Computed values

formula & space group & functional & calculated VBM–CBM gap [eV] \\
\hline
AlInPdRu & No. 216 & HSE06 & 0.0 \\